DFT results

formula, theory, remark, Young's modulus [GPa], average coordination number, mean bond length ⟨d⟩ [Å], per-atom formation energy [eV atom⁻¹], hydrostatic pressure P [GPa]
"amorphous Si-H (42 at.% H, balance Si, mass density 1.923 g cm⁻³)", r2SCAN+rVV10, a learned potential made the glass, 59.826, 3.998, 2.332, 0.179, 2.591
amorphous B68H32 at 1.469 g/cm³, r2SCAN+rVV10, a learned potential made the glass, 80.682, 6.046, 1.786, 0.080, -0.450